DFT results

| crystal | space group | functional | result |
|---|---|---|---|
| rhombohedral Na3SbSeS3 | R3c, No. 161 | r²SCAN+rVV10 | min. optical phonon freq. (Γ point) 62 cm-1; highest Γ-point phonon frequency including LO–TO splitting 401 cm-1; mean polar phonon frequency 109 cm-1 |
| orthorhombic BaFeF4 | Cmc21, No. 36 | r²SCAN+rVV10 | min. optical phonon freq. (Γ point) 64 cm-1 |
| HfMoO4 | P2/c | r2SCAN meta-GGA | min. optical phonon freq. (Γ point) 113 cm-1 |